{"formula": "Ni3RuAl4", "sg": "P4/mmm", "xc": "r2SCAN", "interband imaginary permittivity ε″ at 3 eV": 6.3, "interband imaginary permittivity ε″ at 5 eV": 8.4}
{"formula": "Ba2Pd4AgSb3", "sg": "P-4m2", "xc": "r2SCAN", "spectral reflectance R(λ) at 450 nm [%]": 32, "spectral reflectance R(λ) at 550 nm [%]": 42, "spectral reflectance R(λ) at 633 nm [%]": 48, "spectral reflectance R(λ) at 650 nm [%]": 47}